Calculated properties

| crystal | case | theory | result |
|---|---|---|---|
| C2/m HgCdO2(100) on C2/c SrSiO3(10-1) | - | r2SCAN+rVV10 | work of separation 0.862 J/m²; shortest distance across 2.30 Å; interface dipole 0.0270 eV |
| orthorhombic perovskite GaYO$_{3}$ | antisite Y on the Ga sublattice | r2SCAN with HSE06 band edges | transition level above valence band (+1/0) 0.81 eV; transition level below conduction band (+1/0) 5.00 eV |